At the HSE06 level, Al4NAs2P (space group R3m) shows a mean atomic volume of 18.9 Å^3/atom.
According to r2SCAN, the silver magnesium tin selenide AgMgSn2Se4 (space group P2/m) has a bulk elastic modulus of 62 GPa.
According to r2SCAN+rVV10, Y2TiO5(O2) (space group P21/m) has a computed band gap of 0.36 eV.
According to r2SCAN+SOC, a neutral Hf vacancy (next to 8 Cu, 4 Ga and 2 Hf) in Hf2Cu3Ga (space group Fmmm) (36-atom cell) has a DOS near EF (about ±0.4 eV) of 0.624 states/eV per atom.